Calculated properties

[DFT (r2SCAN)] Sc2ZrO5 [Cmcm]: formation energy = -3.79 eV atom⁻¹
[DFT (r2SCAN)] Sc2WMoC3 [Cm]: average Bader volume per Sc atom = 9.9 Å³, average Bader volume per W atom = 17.0 Å³, average Bader volume per Mo atom = 16.2 Å³, average Bader volume per C atom = 12.6 Å³
[DFT (r2SCAN)] ordered V2Ga0.5Al0.5 [P4/mmm]: unscreened Drude plasma frequency ħω_p = 3.12 eV, minimum unscreened ħω_p over polarizations = 1.14 eV, lowest plasmon frequency = 18.62 eV, α_s (opaque sample) = 45 %, visible transmittance T_vis at a film thickness of 10 nm = 17 %, width of the hyperbolic region = 0.09 eV
[r²SCAN+rVV10] Ca3AsCl3 [Pm-3m]: hull distance = 0.0 meV atom⁻¹, atomization energy per atom = 4.31 eV atom⁻¹, volumetric mass density = 2.68 g/cc
[DFT (r2SCAN)] MnRh2Zn6 [C2/m]: second-order elastic constant C11 = 162 GPa, second-order elastic constant C12 = 113 GPa, second-order elastic constant C13 = 107 GPa, second-order elastic constant C22 = 166 GPa, second-order elastic constant C23 = 123 GPa, second-order elastic constant C33 = 169 GPa
[DFT (r2SCAN)] SnSb2Te4 [R-3m], rhenium incorporated on the tin sublattice, sublattice concentration 1/4: total spin magnetic moment of the cell = 1 μB, largest on-site spin moment = 0.721 μB
[DFT (r2SCAN)] KTi8O8N4 [P-3m1]: calculated VBM–CBM gap = 0.00 eV
[DFT (r2SCAN)] IrPtGe [F-43m]: partial DOS of Ir 5d states at E_F per eV and Ir atom = 0.44, partial DOS of Pt 5d states at E_F per eV and Pt atom = 0.19, partial DOS of Ge 4s states at E_F per eV and Ge atom = 0.033, partial DOS of Ge 4p states at E_F per eV and Ge atom = 0.15